Simulation summary

At the rVV10 level, a two-dimensional structure of GaInSTe (R3m, No. 160) (1 ML) (remark: doubtful) shows a surface ionization potential (IP) of 6.2 eV.

According to HSE06, TbHoO2Br2 (P4mm) (remark: 4f levels left out) has a calculated smallest valence-to-conduction band separation at the same k-point of 5.57 eV.